HfMn2O3 (P-62c) / DFT-LDA (remark: another spin order may be lower) / net moment 7.23 μB/formula unit
V6SbP (P4_222) / r2SCAN meta-GGA (remark: the magnetic order is undecided) / total magnetic moment 0.39 μB per formula unit
praseodymium mononitride (Fm-3m) / DFT-LDA (remark: other calculations of this phase find no net moment) / total magnetic moment 1.75 μB per formula unit
tetragonal barium peroxide (I4/mmm) / rev-vdW-DF2 / total magnetic moment 0.00 μB per formula unit
RbSb (P2_12_12_1) / r2SCAN meta-GGA / net magnetic moment 0.00 μB per formula unit
CoFCl (P2_1/m) / HSE06 hybrid DFT (remark: another spin order may be lower) / net magnetic moment per f.u. 3.0 Bohr magnetons
Ge31As12 (R32) / r2SCAN meta-GGA / net magnetic moment 0.00 μB/formula unit
uranyl metavanadate (C2/m) / r²SCAN+rVV10 / total magnetic moment 0.00 μB per formula unit